Simulation summary

RbMnBi in No. 129 was studied in r²SCAN+rVV10, where its net magnetization equals 0.00 μB per atom.
Within Stillinger-Weber (force field), CdHgS2 in Cm is found to have a mixing enthalpy with respect to P63mc CdS and P63mc HgS of 0.060 meV atom⁻¹.
Within r²SCAN, Li6MnFe8O16 in No. 1 is found to have a V/N of 11.6 A^3/atom.
Within GGA-PBE, AgGaSeTe in No. 9 (+2.4% equibiaxial strain in (001)) (remark: doubtful: the gap is so narrow that the bands may be inverted) is found to have a directional harmonic mean hole mass ⟨1/mh*⟩⁻¹ of 0.090 m_0.